Calculated properties

FeCo4Pd2Pt3 in Pmm2, at 10 GPa by DFT-PBEsol => mean atomic volume 12.4 Å³ per atom
Hf3SiO8 in P-43m, cubic by DFT-r2SCAN => powder d_eff 2.30 pm/V, d_max for E(2ω) ∥ E(ω) 3.14 pm/V, refractive index 2.10, Miller δ 0.058 pm/V
Sr2AlGeP in P21/m, monoclinic, Ni replacing Al by r2SCAN+rVV10 with HSE06 band edges => E_ZPL (hole capture, initial charge -1) 0.36 eV, reorganization energy for hole capture by the q = -1 defect 0.17 eV, mean phonon energy ħω for hole capture at q = -1 24 meV, lower bound to the Huang-Rhys S factor for hole capture at a centre in charge state -1 7.0, classical NMP hole-capture barrier (initial charge state -1) 0.06 eV
A-site-ordered perovskite SrCu3Sn4O12 by r2SCAN+DMFT at 600 K => percentage of magnetic-ion-derived states at the poorer edge of the DMFT gap Eg, reported as 0 if Eg is zero or set by a wide band 0.00 %
K2Na4Be2O5 (potassium sodium beryllium oxide) in P42/mnm, tetragonal by DFT-r2SCAN => Froehlich coupling parameter of the electron polaron 2.59, polaron binding energy for electrons 140 meV, polaron mass for electrons 0.75 m0, mean longitudinal optical phonon energy 52 meV
ordered GaP0.4As0.4Sb0.2 in R3m, rhombohedral by evGW@r2SCAN => calculated minimum direct energy gap 0.904 eV
BiInSe3 (bismuth indium selenide) in Cmc21, orthorhombic by r2SCAN+rVV10 shifted to the HSE06 gap => calculated optical absorption onset relative to Eg 0.42 eV, threshold energy for direct absorption of 10 per micrometer 2.26 eV, direct absorption coefficient at 589 nm 4.8 per μm, ideal PCE at 0.5 μm absorber thickness (direct transitions only) 17.8 %
RbRh(SO4)2 in C2/m, monoclinic by DFT-r2SCAN => effective mass of holes in the b direction 1.3 m0, hole band mass in a direction inclined at 2° to [001] 13 m0
JDF-L1 (Na2TiSi4O11·2H2O) by DFT-r2SCAN => rms thermal displacement of Si atoms parallel to c at 298 K 0.106 Å, rms vibrational amplitude of silicon in a direction perpendicular to c at 298 K 0.077 Å, rms thermal displacement of O atoms parallel to c at 298 K 0.160 Å, rms vibrational amplitude of oxygen in a direction perpendicular to c at 298 K 0.139 Å
alpha-Na2PtO3 by DFT-r2SCAN => elastic constant C11 223 GPa, elastic constant C12 78.5 GPa, elastic constant C13 64.0 GPa, elastic constant C22 223 GPa, elastic constant C23 64.0 GPa, elastic constant C33 154 GPa
BiIn2Te4 (bismuth indium telluride) in P4/nnc, tetragonal by r2SCAN+rVV10 => per-axis rms displacement of Bi atoms from equilibrium at 298 K 0.137 Å, per-axis rms displacement of In atoms from equilibrium at 298 K 0.136 Å, per-axis rms displacement of Te atoms from equilibrium at 298 K 0.132 Å
CaMgGe2O6 in C2/c, at 600 K by DFT-r2SCAN => median MFP of heat-carrying phonons 11 nm, median group velocity of heat-carrying phonons 3.3 km/s, thermal-conductivity-weighted median phonon lifetime 3.1 ps